Simulation summary

compound, space group, theory, result
tetragonal NbV2, "I4_1/amd, #141", PET-OMat-S (machine-learned potential), conventional cell volume (12 atoms) 183.5 Å³; volume per atom 15.29 Å³
ZnAlSbTe, R3m, DFT-PBEsol, conventional cell volume (hexagonal axes) 342.8 Å³; number of atoms in the cell 12
tetragonal Al5P3As2, "I-4m2, #119", revPBE, conventional cell volume (20 atoms) 448.8 Å³; volume per atom 22.44 Å³
hexagonal UIrAl, "P-62m, #189", DFT-r2SCAN, conventional cell volume 170.7 Å³; number of atoms in the cell 9; volume per atom 18.97 Å³